Computed values

PaBr11 (space group P-1) by r2SCAN+rVV10 → average atomic basin volume of protactinium from Bader analysis 19.0 Å^3, average atomic basin volume of bromine from Bader analysis 36.2 Å^3
Na2Mg2US6 (space group C2/m) by r2SCAN → average atomic basin volume of sodium from Bader analysis 9.4 Å^3, average atomic basin volume of magnesium from Bader analysis 5.7 Å^3, average atomic basin volume of uranium from Bader analysis 17.1 Å^3, average atomic basin volume of sulfur from Bader analysis 32.5 Å^3
YIr2AlB (space group Cmcm) by r2SCAN → average atomic basin volume of yttrium from Bader analysis 14.7 Å^3, average atomic basin volume of iridium from Bader analysis 25.5 Å^3, average atomic basin volume of aluminum from Bader analysis 5.7 Å^3, average atomic basin volume of boron from Bader analysis 9.7 Å^3
ordered BaGe0.5Si0.5 (space group Amm2) by r2SCAN → average atomic basin volume of barium from Bader analysis 31.1 Å^3, average atomic basin volume of germanium from Bader analysis 33.9 Å^3, average atomic basin volume of silicon from Bader analysis 33.3 Å^3
La2Pd2Si (space group Immm) by r2SCAN → average atomic basin volume of lanthanum from Bader analysis 22.1 Å^3, average atomic basin volume of palladium from Bader analysis 21.8 Å^3, average atomic basin volume of silicon from Bader analysis 23.7 Å^3
YZrAu (space group P21/m) by r2SCAN → average atomic basin volume of yttrium from Bader analysis 16.8 Å^3, average atomic basin volume of zirconium from Bader analysis 21.0 Å^3, average atomic basin volume of gold from Bader analysis 34.1 Å^3
Zr6Ga2Al (space group P-62m) by r2SCAN → average atomic basin volume of zirconium from Bader analysis 18.9 Å^3, average atomic basin volume of gallium from Bader analysis 25.7 Å^3, average atomic basin volume of aluminum from Bader analysis 24.2 Å^3
LaIr2In7 (space group I4/mmm) by r2SCAN → average atomic basin volume of lanthanum from Bader analysis 22.9 Å^3, average atomic basin volume of iridium from Bader analysis 25.6 Å^3, average atomic basin volume of indium from Bader analysis 23.0 Å^3
La2PdPt (space group P21/m) by r2SCAN → average atomic basin volume of lanthanum from Bader analysis 22.6 Å^3, average atomic basin volume of palladium from Bader analysis 26.9 Å^3, average atomic basin volume of platinum from Bader analysis 29.7 Å^3
K2TiO2S (space group C2/c) by r2SCAN → average atomic basin volume of potassium from Bader analysis 19.9 Å^3, average atomic basin volume of titanium from Bader analysis 8.1 Å^3, average atomic basin volume of oxygen from Bader analysis 16.3 Å^3, average atomic basin volume of sulfur from Bader analysis 34.4 Å^3
Bi3RhO7 (space group C2221) by r2SCAN → average atomic basin volume of bismuth from Bader analysis 16.6 Å^3, average atomic basin volume of rhodium from Bader analysis 11.4 Å^3, average atomic basin volume of oxygen from Bader analysis 12.9 Å^3
Pd13In5 (space group C2/m) by r2SCAN → average atomic basin volume of palladium from Bader analysis 16.7 Å^3, average atomic basin volume of indium from Bader analysis 14.9 Å^3